Boltzmann equation in r2SCAN+U+rVV10 gives V2O3F2 [C2/m] (temperature: 300) a vdW-corrected r2SCAN+U average fractional phonon linewidth at 300 K of 7.1 % and a wave-like tunneling fraction of the lattice thermal conductivity at 300 K from the Boltzmann transport equation with r2SCAN+U of 11.53 %.
HSE06 gives hexagonal Ba₃InTc₂O₉ [P6₃/mmc, #194] a calculated Eg of 0.00 eV.
r²SCAN predicts that wurtzite silicon carbide has a temperature coefficient of the valence band edge at 300 K (fixed lattice) of 0.11 meV/K, a zero-point renormalization of the valence band maximum at fixed lattice parameters of 104 meV and a VBM renormalization at 300 K without thermal expansion of 120 meV.
r2SCAN with HSE06 band edges gives Be incorporated on the B sublattice in orthorhombic KNa₂BO₃ [Pmmn, #59] (remark: further charges may be stable) a (0/-1) acceptor level above the valence band of 2.38 eV and a (0/-1) acceptor level below the conduction band of 2.30 eV.
r2SCAN+SOC gives Zn2P2Se6 [R-3] a valence-band spin-splitting energy of 0.00 meV, a coefficient α of the SOC-induced valence-band spin splitting of 0.00 eV Å, a conduction-electron spin splitting of 0.00 meV and a spin-splitting parameter α of the conduction band of 0.00 eV Å.
r2SCAN+rVV10 predicts that monoclinic C₁₅H₁₀F₂N₂O₅ [Pc, #7] has an occupation n_2p per C atom of 2.6, a C 2p-band center vs. VBM (occupied states) of -5.01 eV, an occupation n_1s per H atom of 0.7, a H 1s-band center vs. VBM (occupied states) of -5.58 eV, an occupation n_2p per O atom of 4.4 and an O 2p-band center vs. VBM (occupied states) of -3.46 eV.
r²SCAN predicts that orthorhombic Ag₂PSe₃ (silver hexaselenohypodiphosphate) [P2₁2₁2₁, #19] has a hydrostatic pressure coefficient of the energy gap of 28.9 meV/GPa, a calculated bandgap volume deformation potential αV of -0.94 eV and an inverse volume compressibility of 32.5 GPa.
PBEsol predicts that Nb5Pd [Cmmm] (-1% biaxial strain in the (010) plane) has a lowest ω_opt(Γ) (< 0 if imaginary) of 116.4 cm^-1.
r²SCAN predicts that orthorhombic Zr₃Ni₄As₄ [Immm, #71] has an atomic volume of 15.1 Å^3/atom.
r²SCAN gives BaMnGa2Ge [P4/mmm] an orbital-resolved DOS at EF for Ba 5d (eV⁻¹ per Ba atom) of 0.44, an orbital-resolved DOS at EF for Mn 3d (eV⁻¹ per Mn atom) of 0.36, an orbital-resolved DOS at EF for Ga 4s (eV⁻¹ per Ga atom) of 0.019, an orbital-resolved DOS at EF for Ga 4p (eV⁻¹ per Ga atom) of 0.18, an orbital-resolved DOS at EF for Ge 4s (eV⁻¹ per Ge atom) of 0.006 and an orbital-resolved DOS at EF for Ge 4p (eV⁻¹ per Ge atom) of 0.33.
r²SCAN predicts that orthorhombic Sr₃Pt₄As₄ [Pmmm, #47] has a worst-axis ρ0λ of 35.4 ×10⁻¹⁶ Ω m².
r²SCAN predicts that monoclinic Li₂NbPN₄ [Pc, #7] has a density ρ of 3.57 g/cm^3, an energy above the convex hull of competing phases of 65 meV per atom and an atomization energy per atom of 5.00 eV atom⁻¹.